DFT results

r2SCAN gives GdRh3 in R-3m a shear modulus μ of 55 GPa and a Young's modulus E of 149 GPa.
r2SCAN predicts that Hg7Sb2OF14 in P1, No. 1 (no spin) has a crystallographic density D_x of 6.47 g/cm^3 and a crystal binding energy relative to isolated atoms of 2.74 eV atom⁻¹.
r2SCAN predicts that BaAgSF in P4/nmm, No. 129 has a bulk elastic modulus of 58 GPa.
r2SCAN gives BBO (BaB2O4) in R-3c, No. 167 a crystallographic density D_x of 3.72 g/cm^3 and a crystal binding energy relative to isolated atoms of 6.58 eV atom⁻¹. In experiments on BaB2O4 (β, R3c), the density is 3.849 g/cm³.
r2SCAN+rVV10 predicts that ordered Cs0.5Rb0.5CdF3 in P4/mmm, No. 123 has a formation energy from the elements of -2.76 eV atom⁻¹.
r2SCAN+rVV10 predicts that TiSi2S4Br3 in Imma, No. 74 has a net magnetization of 0.00 μB/atom.
the learned potential PET-MAD, at its own relaxed structure and not DFT's gives ZrNaCsTe3 in P21/m, No. 11 a V_0 (MLIP-relaxed structure) of 39.75 Å³ per atom, a MLIP formation energy (MLIP-relaxed structures) of -1.210 eV atom⁻¹ and a ΔE_MLIP vs. competing phases (all phases MLIP-relaxed) of 23 meV/atom.
r2SCAN+rVV10 gives BaK2I4 in I-42d, No. 122 a net magnetization of 0.00 μB/atom.